tetragonal ScHfN2 [No. 123] by GGA-PBE → cell volume V (4 atoms) 46.22 Å³, volume per atom 11.56 Å³
tetragonal TaSr2O3N [No. 107] by r2SCANh → unit cell volume 205.7 Å³, number of formula units Z 2
monoclinic Nb4Hf [No. 12] by vdW-DF2 → volume of the conventional unit cell (Z = 2) 199.9 Å³
rhombohedral BiScCd2O6 [No. 146] by HSE → conventional cell volume (hexagonal axes, 30 atoms) 385.8 Å³, volume per atom 12.86 Å³
Ti5ZnGa4 [P4/mmm] by r²SCAN → conventional cell volume 154.6 Å³, number of formula units Z 1
tetragonal BiIr5 [No. 129] by r²SCAN → unit cell volume 199.2 Å³, number of formula units Z 2, volume per atom 16.60 Å³
hexagonal MoTiN2 [No. 194] by r2SCANh → unit cell volume 77.28 Å³, number of formula units Z 2
orthorhombic Cs3KI4 [No. 65] by SevenNet-0 (machine-learned potential) → unit cell volume 903.5 Å³, number of atoms in the cell 16